Computed values

Crystal	Symmetry	Case	Functional	Remark	Maximum zone-center phonon frequency (no LO-TO splitting) [cm-1]
AlB2-type zirconium diboride	P6/mmm	under biaxial strain of -2.4% in the (11-20) plane, other dimensions fixed	PBEsol	without LO-TO splitting	858
Mo₂TiNb	Fm-3m	-	PBEsol	without LO-TO splitting	275